Computed values

With HSE06, we obtain for KCo(HCO2)3 (space group P6322) an electronic permittivity of 2.27, a refractive index of 1.51, a birefringence of 0.069, a reflectance below the gap of 0.041 and an electronic polarisability of 12.9 Å³ per formula unit.

Calculations on Sr₃YRhO₆ (space group No. 167) with r²SCAN yield an electronic permittivity of 4.43, an ionic permittivity of 8.96, a refractive index of 2.10, a birefringence of 0.185, a reflectance below the gap of 0.126 and an electronic polarisability of 19.9 Å³ per formula unit.

With r²SCAN and r²SCAN+rVV10, we obtain for TiSn₆F₁₆ (space group No. 15) an electronic permittivity of 3.28, an ionic permittivity of 18.9, a refractive index of 1.81, a birefringence of 0.057, a reflectance below the gap of 0.083 and an electronic polarisability of 37.9 Å³ per formula unit.

Calculations on huntite-type neodymium ferroborate with HSE06 yield an electronic permittivity of 3.87, a refractive index of 1.97, a birefringence of 0.085, a reflectance below the gap of 0.106 and an electronic polarisability of 23.8 Å³ per formula unit.

Calculations on alluaudite-like NaCo₃(HPO₄)₂(PO₄) with HSE06 yield an electronic permittivity of 2.90, a refractive index of 1.70, a birefringence of 0.041, a reflectance below the gap of 0.068 and an electronic polarisability of 19.9 Å³ per formula unit.

Calculations on LiLa₂MoO₆ (space group No. 14) with HSE06 yield an electronic permittivity of 4.67, a refractive index of 2.16, a birefringence of 0.068, a reflectance below the gap of 0.135 and an electronic polarisability of 16.6 Å³ per formula unit.

With r²SCAN and r²SCAN+rVV10, we obtain for SbSe₂ (space group No. 12) an electronic permittivity of 14.3, an ionic permittivity of 107, a refractive index of 3.78, a birefringence of 1.242, a reflectance below the gap of 0.339 and an electronic polarisability of 16.0 Å³ per formula unit.

Calculations on SrCaCo(PO₄)₂ (space group No. 2) with PBEsol+U yield an electronic permittivity of 3.16, an ionic permittivity of 6.38, a refractive index of 1.78, a birefringence of 0.047, a reflectance below the gap of 0.078 and an electronic polarisability of 16.2 Å³ per formula unit.

With LDA, we obtain for YAG (YAG) (space group No. 230) an electronic permittivity of 3.65. In experiments on it, the electronic permittivity is 3.5 (garnet).

With r²SCAN, we obtain for K3PdHS2O6Cl2 (space group Cmc21) (remark: has imaginary modes) an electronic permittivity of 2.70, a refractive index of 1.64, a birefringence of 0.125, a reflectance below the gap of 0.059, an electronic polarisability of 23.9 Å³ per formula unit and a highest polar longitudinal frequency of 1577 cm-1.

Calculations on Tl₂C₂O₄ (thallium(I) oxalate) (space group No. 14) with HSE06 yield an electronic permittivity of 3.70, a refractive index of 1.92, a birefringence of 0.250, a reflectance below the gap of 0.100 and an electronic polarisability of 14.6 Å³ per formula unit.

Calculations on KLi₆IrO₆ (space group No. 166) with r²SCAN and HSE06 yield an electronic permittivity of 3.73, an ionic permittivity of 6.11, a refractive index of 1.93, a birefringence of 0.029, a reflectance below the gap of 0.101 and an electronic polarisability of 15.5 Å³ per formula unit.